Simulation summary

With r²SCAN, we obtain for AuAlS2 (space group P63/mmc) a V/N of 19.4 Å³/atom.

Calculations on holes in Th2AlH4 (space group I4/mcm) with r2SCAN + SOC (remark: The undoped crystal's own electrons and holes change the coefficient by 10 μV/K or more up to 10²¹ per cm³ at 300 K, up to 10²¹ at 600 K and up to 10²¹ at 900 K, and the second set's often at heavier doping and lower temperature too. Those values hang on the overlap, and on giving electrons and holes the same relaxation time. r2SCAN can close a real gap. HSE06 gives these bands no gap) yield a Seebeck coefficient (1e+18 cm⁻³ doping, 900 K) of 3 μV K⁻¹, a Seebeck coefficient (1e+19 cm⁻³ doping, 900 K) of 3 μV K⁻¹, a Seebeck coefficient (1e+20 cm⁻³ doping, 900 K) of 3 μV K⁻¹ and a Seebeck coefficient (1e+21 cm⁻³ doping, 900 K) of 4 μV K⁻¹.

With SCAN, we obtain for Sn2GeSiN4 (space group I-42m) a DOS within ~0.2 eV of EF of 0.321 states/eV per atom.

Calculations on Sc3ZnIn2 (space group P4/mmm) with r²SCAN yield a Vzz(Zn) of 2.97 ×10²¹ V/m², an asymmetry parameter η of the Zn EFG tensor of 0.00, a magnitude of the Zn quadrupole coupling constant of 8.76 MHz, a highest ν_NQR(Zn) of 2.63 MHz, a Vzz(In) of -6.44 ×10²¹ V/m² and an asymmetry parameter η of the In EFG tensor of 0.00.

Calculations on Co3Zn2B2 (space group Cmmm) ((001)-layered antiferromagnetic order) with r²SCAN (remark: doubtful: the average over energy may be far from the value at the Fermi level itself, and can even change the other way) yield a DOS within ~0.4 eV of EF of 0.481 states/eV per atom.

Calculations on Ti2H (space group C2/m) with HSEsol yield a calculated bandgap of 0.00 eV.

With diffusion Monte Carlo on cohesion (with LDA's fixed nodes), we obtain for (BrOF2)(PF6) (space group Pna21) an atomisation energy per atom calculated with diffusion QMC of 3.01 eV atom⁻¹.

Calculations on ordered Mg0.5Cd0.5SnAs2 (space group I-4) with HSE06 + SOC yield an undoped electrical conductivity over relaxation time at 600 K of 0.0012 ×10¹⁸ per Ω m s and an undoped electrical conductivity over relaxation time at 900 K of 0.032 ×10¹⁸ per Ω m s.